formula  symmetry  system  method  remark  result
CdCl₈In₃Na₃  R3̄m, rhombohedral  -  r²SCAN+rVV10  -  E_hull 50 meV atom⁻¹; cohesive energy 3.05 eV per atom; density 3.29 g/cm^3
C8H16Br4S4Sn  Cmcm  -  r²SCAN+rVV10  -  linear pressure coefficient of Eg 16.7 meV/GPa; computed ∂Eg/∂(ln V) -0.23 eV; computed aV (lowest direct gap) -0.15 eV; K 14.0 GPa
Ca₃N₂  Pbcn, orthorhombic  -  r²SCAN shifted to the HSE06 gap  -  refractive index for 589 nm light polarised parallel to the a-axis 2.57; n (E ∥ b, λ = 589 nm) 2.53; c-axis refractive index at 589 nm 2.60
RbCuCdF6  Imma  -  r2SCAN meta-GGA  -  effective electron mass in the b direction 1.4 m_0; electron effective mass along c 22 m_0; electron effective mass along a 30 m_0
ZnTe  F-43m  Zn migration by the interstitial mechanism, charge: 2, path: the easiest  r²SCAN+rVV10 on a learned potential's paths  -  Em 0.32 eV
CoFe₆Ge  R3̄m, rhombohedral  -  r²SCAN with spin-orbit coupling in second variation  -  orbital magnetic moment of the most magnetic atom (r2SCAN) 0.042 μB
Co₃Ni  P4/mmm, tetragonal  -  r2SCAN meta-GGA  -  density of states at the Fermi energy 0.73 per eV per atom
Ag₈CaZn₂  C2/m, monoclinic  -  r2SCAN meta-GGA  -  EFG tensor eigenvalue Vzz for Ca 0.41 ×10²¹ V/m²; EFG asymmetry parameter η at the Ca site 0.06; modulus of the calcium nuclear quadrupole coupling e²Qq/h 0.405 MHz; Ca NQR frequency ν_NQR (highest line) 0.087 MHz; EFG tensor eigenvalue Vzz for Zn -1.67 ×10²¹ V/m²; EFG asymmetry parameter η at the Zn site 0.33
amorphous Ge46S49Te5  -  -  r²SCAN+rVV10  a learned potential made the glass  density 3.67 g/cm^3
B₉BaNaO₁₅  R3c, rhombohedral  -  r2SCAN meta-GGA  -  bulk modulus B 50 GPa
Ra₂S₄Zr  I4/mmm, tetragonal  (001)-oriented surface  r2SCAN meta-GGA  -  valence band maximum below the vacuum level 4.46 eV
beta-MgPd3  Pm-3m  -  r2SCAN meta-GGA  -  Pd-4d N(EF) per eV per Pd atom 1.01
rhombohedral BiFeO3  R3c  +6.75% shear strain between [1-100] and [0001]  r2SCAN meta-GGA  doubtful  hole conductivity effective mass (directional harmonic mean) 2.190 m_0
CoGeSi  P4/mbm, tetragonal  (1,1) superlattice  SevenNet-l3i5 (machine-learned potential)  -  E_form -0.25 eV per atom
ZrC₀.₅N₀.₅  Fm3̄m, cubic  statistically disordered mixed crystal  r2SCAN meta-GGA  -  cell volume per atom 12.6 Å3/atom
Ge3Te2Se  Pmmn  -  r²SCAN+rVV10  -  energy separation between the two highest valence bands 0.11 eV